First-principles data

Q: What does r²SCAN give for Ba2ZnSbO6 (Fm-3m)?
A: The states at Fermi level with spin-orbit coupling is 0.66 per eV per atom.